Calculated properties

At the DFT (PBEsol) level, Mg2Cd3InCu2 [C222] (remark: without LO-TO splitting) shows a highest Γ-point phonon frequency of 263 cm⁻¹.

According to r²SCAN with HSE06 band edges, substitutional chlorine on the selenium site in trigonal Pt2TlSe3 [P-3m1, No. 164] has an unpaired electron count at charge +1 of 0.00, an unpaired electron count at charge 0 of 1 and an unpaired electron count at charge -1 of 0.00.